compound, symmetry, method, heat of formation [eV atom⁻¹]
KTlPuBr6, P-31c, r2SCAN+U, -1.56